{"compound": "InRhVO6", "space_group": "P-1", "method": "r²SCAN", "remark": "the magnetic order is undecided", "site magnetic moment (max.) [μ_B]": 0.39, "saturation magnetization [T]": 0.06, "absolute spin polarisation at the Fermi level [%]": 16, "energy by which FM order is favored over the best competing order [meV per magnetic atom]": -3}